Simulation summary

Within DFT (LDA), TiSn2NbSe8 in P3m1 is found to have a unit-cell volume of 270.2 Å³ and a number of formula units Z of 1.
Within rev-vdW-DF2, ScB2C2 in I4/mcm is found to have a unit-cell volume of 180.5 Å³ and a number of formula units Z of 4.
Within DFT (LDA), calcium nickel oxide (Ca₄NiO₃) in P4mm, No. 99 is found to have a unit-cell volume of 230.2 Å³ and a number of formula units Z of 2.
ordered Hf₀.₅Zr₀.₅SiO₄ in Pm, No. 6 was studied in SevenNet-l3i5 (machine-learned potential), where its unit-cell volume (12 atoms) equals 131.8 Å³.